[r²SCAN with HSE06 band edges] antifluorite magnesium germanide, cobalt on the magnesium site (Co(Mg)): no. of unpaired e⁻ (charge 0) = 3, no. of unpaired e⁻ (charge -1) = 2
[HSE] TlSrF5 (space group No. 15): calculated band gap = 4.94 eV